Computed values

DFT (r2SCAN) gives IrPd3 (I4/mmm) a hull distance of 153 meV atom⁻¹, an atomization energy per atom of 4.70 eV per atom, an electronic DOS g(EF) of 1.47 per eV per atom, a bare linear specific-heat coefficient γb of 13.84 mJ/(mol K²), a ρ of 14.51 g/cc and a formation energy with SOC of 0.127 eV per atom.

DFT (r2SCAN) predicts that TiCoRuGe (F-43m) has a hull distance of 86 meV atom⁻¹, an atomization energy per atom of 5.44 eV per atom, an electronic DOS g(EF) of 0.34 per eV per atom, a bare linear specific-heat coefficient γb of 3.24 mJ/(mol K²) and a ρ of 8.85 g/cc.

DFT (r2SCAN) predicts that Ga2AlBSb4 (P-42m) has a frequency of the lowest Γ-point optical mode (negative values denote imaginary frequencies) of 70.88 cm-1, a coefficient of linear expansion at room temperature averaged over the three principal axes of 5.867 ppm/°C, an average Grüneisen parameter at room temperature of 0.764, a heat capacity at constant pressure (300 K) of 181.44 J/(mol K) and an entropy (298.15 K) of 261.04 J/(mol K).

PBEsol+DMFT gives MnGaSi (I4/mmm) an electronic specific heat coefficient Cel/T of 6.051 mJ/(mol K²).

r2SCAN+rVV10 gives a-(Ta2O5)0.632(Bi2O3)0.198(Al2O3)0.057(WO3)0.113 (remark: a learned potential made the glass) a lattice vibrational entropy at room temperature of 2.57 k_B per atom and a zero-point energy per atom of 69.4 meV atom⁻¹.

DFT (r2SCAN) predicts that HfIr3Ga2 (P4/mmm) has a hull distance of 86 meV atom⁻¹, an atomization energy per atom of 6.25 eV per atom, an electronic DOS g(EF) of 0.22 per eV per atom, a bare linear specific-heat coefficient γb of 3.18 mJ/(mol K²), a ρ of 16.6 g/cc and a formation energy with SOC of -0.661 eV per atom.

PBEsol+DMFT gives HfTiTa2Se8 (P-1) an electronic specific heat coefficient Cel/T of 12.22 mJ/(mol K²).

PBEsol+DMFT predicts that Rh5Co (P4/mmm) has an electronic specific heat coefficient Cel/T of 36.576 mJ/(mol K²).